Crystal, Symmetry, Functional, Result
Ti2NbTaN4, Cmmm, PBEsol, unit-cell volume 159.2 Å³; number of atoms in the cell 16
monoclinic B3PO6, #5, PBE, unit cell volume (Z = 4) 1402 Å³
Nb6Ta4MoTi, Imm2, PBEsol, unit cell volume 413.9 Å³; number of formula units Z 2
KAgIrF7, C2/c, r2SCAN, conventional cell volume 684.4 Å³; number of atoms in the cell 40
monoclinic Zn2Si2S3Te3, #12, PBE, unit-cell volume 456.2 Å³; number of atoms in the cell 20
monoclinic SbAsO3, #14, r2SCAN+rVV10, cell volume V 336.8 Å³; number of formula units Z 4; volume per atom 16.84 Å³
CaMgPt4, F-43m, r2SCAN, cell volume (24 atoms) 430.1 Å³
alpha-SnSe, Pnma, rev-vdW-DF2, volume of the conventional unit cell (Z = 4) 217.8 Å³